First-principles data

| Crystal | Symmetry | System | Theory | Remark | Result |
|---|---|---|---|---|---|
| HfKRbTe3 | P2_1/m | - | r2SCAN+rVV10 | - | quadrupole coupling size (K) 2.18 MHz; highest NQR line (K) 1.10 MHz; field gradient Vzz (Hf) -8.24 ×10²¹ V/m²; field gradient's asymmetry (Hf) 0.11; quadrupole coupling size (Hf) 671 MHz; highest NQR line (Hf) 144 MHz |
| AcCsPo2 | R-3m | - | r2SCAN+rVV10 | - | mean Bader charge (Cs) 0.75 e; mean Bader charge (Ac) 1.86 e; mean Bader charge (Po) -1.30 e |
| ordered Cd0.6Hg0.4Se0.2Te0.8 | I-4m2 | - | LDA | without LO-TO splitting | top optical phonon 182 cm-1 |
| CaO5Ti2 | P-1 | - | PBEsol | doubtful | hole mass (harmonic mean over directions) 4.482 m_e |
| Na2O4Te | Pbcn | holes in the valence band | r2SCAN + SOC | The holes are so heavy that they may hop rather than move in bands, which the calculation assumes | Seebeck coefficient at 300 K (doping 1e+18 per cm³) 702 μV/K; Seebeck coefficient at 300 K (doping 1e+19 per cm³) 504 μV/K; Seebeck coefficient at 300 K (doping 1e+20 per cm³) 309 μV/K; Seebeck coefficient at 300 K (doping 1e+21 per cm³) 136 μV/K |
| CsAs3O8 | C2/c | - | r2SCAN | - | isochoric specific heat at 298 K 0.433 J/(g K) |
| CaIrO6Zr | P-31c | - | r2SCAN | - | distance to the next valence band of its spin 0.00 eV |
| Br3I4TeV3 | P1 | - | r2SCAN+U+rVV10 | - | mean electron mass 6.50 m_e |
| Au5Bi2Sb2 | C2/m | - | r2SCAN+rVV10 | - | electrons per atom (filled shells, Sb 5s) 1.8; band centre from the Fermi level (filled shells, Sb 5s) -9.51 eV; electrons per atom (filled shells, Sb 5p) 3.4; band centre from the Fermi level (filled shells, Sb 5p) -3.75 eV |
| N4TiZr2 | Pna2_1 | - | r2SCAN | - | energy of formation -1.73 eV/atom |
| BCaRu2Sn2 | P4/mmm | - | r2SCAN | - | wavelength (dip in reflectance) 540 nm; reflectance (dip in reflectance) 39 % |
| ordered Sb2Se0.75S2.25(001) slab | P-1 | Se-terminated, with S, 2 Sb, 2 S and Se beneath, from the bulk band edges | HSE06 | - | surface electron affinity 4.02 eV |
| Ca3Cr2Si3O12 | Ia-3d | - | r2SCAN+U | - | net moment 0.00 μB/atom |
| Zr3Be on amorphous SiO2 | - | - | r2SCAN with HSE06 band edges | a learned potential made the glass; doubtful | hole barrier 5.667 eV |
| Mo2O12Y5(11-2) slab | C2/m | - | r2SCAN | - | surface ionization energy 4.10 eV |
| C10H10BCl3CuF4N2S2 | P-1 | - | r2SCAN+rVV10 | - | volume 12.0 Å³/atom |
| In3Mg2MnS8 | R-3m | - | PBEsol+DMFT | - | largest lasting moment of a d shell in the paramagnet 4.006 μB; largest instantaneous moment of a d shell 4.125 μB |
| Ba2KO | Cmme | - | r2SCAN+rVV10 | - | cohesive energy 3.45 eV/atom; density 2.51 g/cm³ |
| HfO2 | Pca21 | Mg on Hf's site next to Si on Hf's site | HSE06 | the host may rearrange around Mg_Hf–Si_Hf(0) | transition level above valence band (0/-2) 1.79 eV; transition level below conduction band (0/-2) 4.29 eV |
| I8K6Pb | Fm-3m | - | r2SCAN+rVV10 | - | energy above hull 6 meV/atom; cohesive energy 2.85 eV/atom; density 3.57 g/cm³; formation energy with spin-orbit coupling -1.467 eV/atom |
| C3IN | P2_1/m | at a pressure of 1.5 GPa | HSE06+D3 | - | calculated smallest direct gap 4.134 eV |
| H4MgNiSr | P2_13 | - | r2SCAN | - | strongest Raman line 515 cm-1; strongest Raman line percent of area 22; strongest Raman line efficiency 1500 ×10⁻⁹ per cm per sr; total Raman efficiency 6600 ×10⁻⁹ per cm per sr; mean electronic permittivity 6.35 |
| Br8CsFe2Pb | Cm | - | r2SCAN+U+rVV10 | - | distance to the next valence band of its spin 0.38 eV |
| Ba2PdPtZn6 | Fm-3m | - | r2SCAN | - | absorption of a small sphere in water (400 to 700 nm) 13 μm²/μm³; absorption of a small sphere in water (700 to 1350 nm) 8.9 μm²/μm³ |
| BiGdO8Sr4 | P2/m | - | r2SCAN | - | electrons per atom (filled shells, Gd 5d) 1.3; band centre from the valence band top (filled shells, Gd 5d) -1.70 eV; electrons per atom (filled shells, Gd 4f) 7.1; band centre from the valence band top (filled shells, Gd 4f) -1.68 eV; electrons per atom (filled shells, Bi 6s) 1.1; band centre from the valence band top (filled shells, Bi 6s) -9.62 eV |
| ClCsEuI2 | P4/mbm | - | r2SCAN+rVV10 | - | electrons per atom (filled shells, Cs 5p) 6.0; band centre from the valence band top (filled shells, Cs 5p) -10.47 eV; electrons per atom (filled shells, Eu 5d) 1.3; electrons per atom (filled shells, Eu 4f) 7.0; band centre from the valence band top (filled shells, Eu 4f) -0.13 eV; electrons per atom (filled shells, I 5p) 5.4 |
| In2MgY3 | Cmmm | - | r2SCAN | - | electron phonon coupling lambda 0.22; three lowest branches share of lambda 26 %; superconducting temperature 0.00 K; superconducting temperature anisotropic 0.00 K; Sommerfeld coefficient with phonon enhancement 9.8 mJ/(K² mol of formula units); states of both spins at Fermi level 0.57 per eV per atom |
| L12 Ga3Lu | - | - | r2SCAN | - | elastic constant (C11) 131 GPa; elastic constant (C12) 50.4 GPa; elastic constant (C44) 40.5 GPa |
| BCuSSe | Cc | - | r2SCANh | - | volume 15.4 Å³/atom |
| Al2MgPd2Ti | P-3m1 | - | r2SCAN | - | mean Bader basin volume (Mg) 5.6 Å³; mean Bader basin volume (Ti) 11.5 Å³; mean Bader basin volume (Pd) 28.6 Å³; mean Bader basin volume (Al) 10.5 Å³ |
| Pb3O4 | Pbam | - | r2SCAN | - | hole mass (along a) 0.45 m_e; hole mass (along c) 0.53 m_e; hole mass (along b) 0.91 m_e |
| Cd7S5Te2 | R3m | - | PBEsol | - | lowest optical phonon at the zone centre (negative if imaginary) 17.50 cm⁻¹; mean lattice thermal conductivity at 300 K 3.455 W/(m K); lattice thermal conductivity across the c axis at 300 K 3.921 W/(m K); mean lattice thermal conductivity at 300 K with a single isotope of each element 3.525 W/(m K) |